Simulation summary

Formula; Space group; Theory; Result
triclinic Cl2HP; No. 2; r2SCAN+D4; unit-cell volume (8 atoms) 181.5 Å³
trigonal silicon diiodide (SiI2); No. 164; r2SCAN+rVV10; "unit-cell volume 102.2 Å³; number of atoms in the cell 3"
monoclinic AsS2; No. 12; PET-OMat-S+D3(BJ) (machine-learned potential); "unit-cell volume 244.0 Å³; number of atoms in the cell 12"
orthorhombic strontium silver aluminum silicide SrAgAl2Si; No. 44; r2SCAN; "unit-cell volume 208.1 Å³; number of formula units Z 2"